Calculated properties

Formula	Space group	Case	Method	Remark	Result	experiment
C<sub>24</sub>H<sub>22</sub>FeN<sub>4</sub>O<sub>2</sub>	P-1	-	r2SCAN+rVV10	-	E<sub>f</sub> -0.08 eV atom⁻¹	-
ScTiO	P4/nmm	(110) surface plane, slab thickness = 4.4 Å	r²SCAN	-	γ<sub>surf</sub> 1.41 J/m2	-
SrTi<sub>3</sub>Au<sub>5</sub>	Cmcm	-	r²SCAN	-	E<sub>f</sub> -0.38 eV atom⁻¹	-
KAgZrSe<sub>3</sub>	Cmcm	-	r2SCAN+rVV10	-	V<sub>zz</sub>(Zr) 4.82 ×10²¹ V/m²; quadrupole asymmetry parameter for zirconium 0.34; size of the Zr NMR quadrupolar coupling C<sub>Q</sub> 20.5 MHz; highest pure quadrupole resonance frequency of zirconium 6.02 MHz	-
Hf<sub>3</sub>Ge<sub>2</sub>	P4/mbm	-	GGA-PBEsol	-	density of states within about 0.4 eV of the Fermi energy 0.651 states/eV per atom	-
zinc blende gallium antimonide	F-43m	V<sub>Sb</sub>	r²SCAN	v_Sb can rearrange into a lower defect	metastable (+/0) donor level above the valence band 0.27 eV	-
NiZn2Ga	P63/mmc	-	HSE06	doubtful: it includes the strain energy of another functional's geometry	E<sub>f</sub> -0.26 eV atom⁻¹	-
Ca<sub>2</sub>Pd<sub>6</sub>Sn	C2/m	-	r²SCAN	-	reflectivity (450 nm) 52 %; reflectivity (550 nm) 57 %; reflectivity (633 nm) 58 %; reflectivity (650 nm) 59 %	-
Co<sub>2</sub>NiP	I-4	-	r²SCAN	-	avg. Bader charge (Co) 0.24 e; avg. Bader charge (Ni) 0.03 e; avg. Bader charge (P) -0.51 e	-
La<sub>2</sub>MgHfO<sub>6</sub>	R-3	-	r²SCAN	-	average volume per atom 13.1 Å^3/atom	-
V<sub>2</sub>Mo<sub>2</sub>Cr	Cmcm	-	r²SCAN	-	magnetic polarization J 0.044 T; electron spin polarisation at ε<sub>F</sub> -21 %	-
potassium nitrate phase IV	-	-	r²SCAN	-	E above hull 0.0 meV atom⁻¹; cohesive energy E<sub>c</sub> 3.89 eV atom⁻¹; D<sub>calc</sub> 2.40 g/cm^3	cohesive energy = 3.7396 eV per atom (298 K), density = 2.09 g/cm³ (niter)
HfZr<sub>3</sub>SnO<sub>10</sub>	R3m	-	SevenNet-0 (machine-learned potential)	-	average volume per atom 11.3 Å^3/atom	-
LiYCu<sub>2</sub>P<sub>2</sub>	P-3m1	mobile holes (h⁺)	HSE06 with spin–orbit coupling	-	S at carrier concentration 1e+18 cm⁻³ and T = 600 K -20 uV/K; S at carrier concentration 1e+19 cm⁻³ and T = 600 K -20 uV/K; S at carrier concentration 1e+20 cm⁻³ and T = 600 K -10 uV/K; S at carrier concentration 1e+21 cm⁻³ and T = 600 K 49 uV/K	-
NaNdS<sub>2</sub>	R-3m	(0001) surface plane, a half layer of Na termination above S	r²SCAN	4f levels left out	mean in-plane tensile surface stress -0.6 N/m	-
La<sub>2</sub>YTa<sub>2</sub>SbO<sub>12</sub>	C2/c	-	HSEsol	-	average volume per atom 12.9 Å^3/atom	-